| Formula | Symmetry | Theory | Vibrational frequency with the highest IR intensity [cm⁻¹] | IIR of the strongest band [km/mol] | Total intensity of the IR-active modes [km/mol] | Highest infrared-active longitudinal optical mode frequency [cm⁻¹] |
|---|---|---|---|---|---|---|
| 2H-WSe2 | P63/mmc | r²SCAN+rVV10 and r²SCAN | 248 | 26.6 | 30.6 | 309 |
| manganese bromide (MnBr2) | R-3m | r²SCAN+U+rVV10 and HSE06 | 143 | 322 | 376 | 238 |
| AgCuAl2Se4 | I-42m | DFT (r2SCAN) | 315 | 1386 | 1977 | 407 |
| ZnAlAsSe | R3m | DFT (r2SCAN) | 366 | 505 | 1088 | 393 |
| orthorhombic Li2NiO2 | - | r²SCAN+U | 565 | 925 | 2441 | 741 |
| potassium copper tantalum selenide (KCu2TaSe4) | Ama2 | r²SCAN+rVV10 and r²SCAN | 290 | 83.9 | 485 | 297 |
| tin vanadium oxide (SnVO4) | I4_1md | r²SCAN+U and HSE06 | 93 | 4178 | 9294 | 810 |
| TlGeI3 | Pnma | r²SCAN+rVV10 and r²SCAN | 44 | 445 | 1049 | 171 |
| half-Heusler ThNiSn | - | DFT (r2SCAN) | 142 | 309 | 435 | 160 |
| cesium niobium fluoride (CsNbF6) | R-3 | DFT (r2SCAN) | 593 | 1282 | 2325 | 681 |
| BiIn2Te4 | P4/nnc | r²SCAN+rVV10 and r²SCAN | 85 | 619 | 1358 | 197 |
| zirconium tin oxide (Zr3SnO8) | I-42m | DFT (r2SCAN) | 521 | 3503 | 13489 | 746 |
| magnesium gallium sulfide (MgGa2S4) | I-4 | DFT (r2SCAN) | 338 | 1452 | 2413 | 410 |
| Sc4O4S3 | Amm2 | DFT (r2SCAN) | 396 | 3152 | 11117 | 624 |
| lead telluride (Pb2Te3) | C2/c | r²SCAN+rVV10 and r²SCAN | 53 | 324 | 1557 | 114 |
| CaAlSiO4F | C2/c | DFT (r2SCAN) | 444 | 794 | 5281 | 1034 |
| Sn(SCN)F | Pnma | r²SCAN+rVV10 and r²SCAN | 2147 | 1067 | 3279 | 2176 |
| potassium dysprosium vanadium oxide (K3DyV2O8) | P-3m1 | DFT (r2SCAN) | 758 | 6345 | 11047 | 1011 |
| tantalum nitride (TaN) | I4_1md | DFT (r2SCAN) | 528 | 740 | 989 | 579 |
| Ca4BiAsO | I4mm | DFT (r2SCAN) | 362 | 1458 | 3919 | 405 |
| magnesium vanadium oxide (MgV4O10) | P-1 | r²SCAN+U and HSE06 | 645 | 3143 | 14259 | 1047 |
| Rb2Pd3US6 | Fmmm | r²SCAN+U and PBEsol+U | 249 | 469 | 1764 | 348 |
| barium platinum titanium oxide (Ba4PtTi2O10) | Cmce | DFT (r2SCAN) | 522 | 2764 | 16741 | 806 |
| Sr10O(PO4)6 | P3 | DFT (r2SCAN) | 1010 | 4560 | 23664 | 1111 |
| Y2Cu2O5 | Pna21 | r²SCAN and HSE06 | 415 | 1305 | 6012 | 647 |
| lanthanum tungsten oxide (La6WO12) | R-3 | DFT (r2SCAN) | 276 | 5740 | 21575 | 635 |